{"formula": "V5Ge4", "sg": "Pnma", "xc": "PBEsol", "calculated density [g cm⁻³]": 7.27, "E_compound − E_competing phases [meV per atom]": 88, "N(E_F) [per eV per atom]": 0.96}
{"formula": "Fe₈SiB₁₅", "sg": "P1, No. 1", "case": "ISPIN = 1", "xc": "r2SCAN", "calculated density [g cm⁻³]": 5.97, "cohesive energy of the solid [eV/atom]": 5.70, "N(E_F) [per eV per atom]": 0.358}
{"formula": "Al₂Ag₂GeS₆", "sg": "C2/m, No. 12", "xc": "r2SCAN", "calculated density [g cm⁻³]": 3.98}
{"formula": "Nb₃ZrN₄", "sg": "Pm3̄m, No. 221", "xc": "r2SCAN", "calculated density [g cm⁻³]": 8.00, "E_compound − E_competing phases [meV per atom]": 185, "cohesive energy of the solid [eV/atom]": 6.82, "N(E_F) [per eV per atom]": 0.45}
{"formula": "AlCoW₆Ta₂", "sg": "P2/m, No. 10", "xc": "r2SCAN", "calculated density [g cm⁻³]": 16.41, "E_compound − E_competing phases [meV per atom]": 174, "cohesive energy of the solid [eV/atom]": 7.22, "N(E_F) [per eV per atom]": 0.60}
{"formula": "SnLa₂As", "sg": "Cmcm, No. 63", "xc": "r2SCAN", "calculated density [g cm⁻³]": 6.26, "E_compound − E_competing phases [meV per atom]": 19, "cohesive energy of the solid [eV/atom]": 4.86, "N(E_F) [per eV per atom]": 0.52}
{"formula": "Hf₂CeN₄", "sg": "Cmcm, No. 63", "xc": "r2SCAN", "calculated density [g cm⁻³]": 10.19, "E_compound − E_competing phases [meV per atom]": 5, "cohesive energy of the solid [eV/atom]": 6.95, "N(E_F) [per eV per atom]": 0.01}
{"formula": "NiAs₂O₄", "sg": "P4₂/mbc, No. 135", "xc": "r2SCAN+U", "calculated density [g cm⁻³]": 4.70, "E_compound − E_competing phases [meV per atom]": -40}
{"formula": "AsS2", "sg": "C2/m", "xc": "r2SCAN+D3(BJ)", "calculated density [g cm⁻³]": 3.430, "avg. NN distance r_NN [Å]": 2.180, "a [Å]": 14.19, "b [Å]": 3.686, "c [Å]": 5.476, "angle between the a and c axes of the conventional cell [°]": 110.0}
{"formula": "MoTi₅Sb₃", "sg": "P6₃/mcm, No. 193", "xc": "r2SCAN", "calculated density [g cm⁻³]": 7.17, "E_compound − E_competing phases [meV per atom]": 111, "cohesive energy of the solid [eV/atom]": 4.47, "N(E_F) [per eV per atom]": 0.75}
{"formula": "InAl2S3", "sg": "C2/m", "xc": "r2SCAN+D3(BJ)", "calculated density [g cm⁻³]": 3.105, "avg. NN distance r_NN [Å]": 2.329, "a [Å]": 16.90, "b [Å]": 3.624, "c [Å]": 9.493, "angle between the a and c axes of the conventional cell [°]": 102.9}
{"formula": "CaAs₂O₆", "sg": "P3̄1m, No. 162", "xc": "r2SCAN", "calculated density [g cm⁻³]": 4.59, "cohesive energy of the solid [eV/atom]": 4.70}
{"formula": "amorphous Zn36Sn30Ga29In5 oxide", "xc": "r2SCAN+rVV10", "remark": "a learned potential made the glass", "mass density (ρ) [g cm⁻³]": 5.99}
{"formula": "glassy 85.1SiO₂-14.9Y₂O₃ (mol%)", "xc": "r2SCAN+rVV10", "remark": "a learned potential made the glass", "mass density (ρ) [g cm⁻³]": 3.00}
{"formula": "Bi₃S₅", "sg": "P1̄, No. 2", "xc": "r2SCAN+rVV10", "calculated density [g cm⁻³]": 6.49, "E_compound − E_competing phases [meV per atom]": 17, "cohesive energy of the solid [eV/atom]": 3.29}
{"formula": "BAl4Sb3As2", "sg": "R3m", "xc": "r2SCAN", "calculated density [g cm⁻³]": 4.196, "avg. NN distance r_NN [Å]": 2.455, "a [Å]": 4.131, "c [Å]": 50.92, "avg. NN distance at the B site (4 neighbors) [Å]": 2.368}
{"formula": "AuZr₂N", "sg": "P6₃/mmc, No. 194", "xc": "r2SCAN", "calculated density [g cm⁻³]": 9.91, "E_compound − E_competing phases [meV per atom]": 124, "cohesive energy of the solid [eV/atom]": 6.10, "N(E_F) [per eV per atom]": 0.37}
{"formula": "BeCu₃Mg₂", "sg": "P4₃32, No. 212", "xc": "r2SCAN", "calculated density [g cm⁻³]": 5.19, "E_compound − E_competing phases [meV per atom]": -3, "cohesive energy of the solid [eV/atom]": 3.28, "N(E_F) [per eV per atom]": 0.42}
{"formula": "Ga₂Cd₂Ti₇B₈", "sg": "Pmn2₁, No. 31", "xc": "r2SCAN", "calculated density [g cm⁻³]": 5.62, "E_compound − E_competing phases [meV per atom]": 85, "cohesive energy of the solid [eV/atom]": 5.50, "N(E_F) [per eV per atom]": 0.42}
{"formula": "Hf₄La₃N₃", "sg": "P3̄, No. 147", "xc": "r2SCAN", "calculated density [g cm⁻³]": 9.53, "E_compound − E_competing phases [meV per atom]": 52, "cohesive energy of the solid [eV/atom]": 6.30, "N(E_F) [per eV per atom]": 0.56}
{"formula": "amorphous Sb12Ge11As6Te71", "xc": "r2SCAN+rVV10", "remark": "a learned potential made the glass", "mass density (ρ) [g cm⁻³]": 5.661, "modulus of elasticity [GPa]": 21.307, "average atomic coordination": 2.543, "average nearest-neighbor bond length [Å]": 2.783, "E_form [eV/atom]": 0.058}
{"formula": "glassy 77HfO₂-23BaO (mol%)", "xc": "r2SCAN+rVV10", "remark": "a learned potential made the glass", "mass density (ρ) [g cm⁻³]": 8.170, "modulus of elasticity [GPa]": 97.355, "mean number of nearest neighbours around a cation": 6.427, "average nearest-neighbor bond length [Å]": 2.284, "E_form [eV/atom]": -3.653}
{"formula": "amorphous Co60Al19B14Si7", "xc": "r2SCAN", "remark": "a learned potential made the glass", "mass density (ρ) [g cm⁻³]": 6.85}
{"formula": "GaMn₃", "sg": "Pm3̄m, No. 221", "measured": "GaMn3 (tetragonal, I4/mmm): density 7184 kg/m³ (300 K, from X-ray cell)", "xc": "r2SCAN", "calculated density [g cm⁻³]": 6.83, "E_compound − E_competing phases [meV per atom]": 47, "cohesive energy of the solid [eV/atom]": 3.26, "N(E_F) [per eV per atom]": 0.73}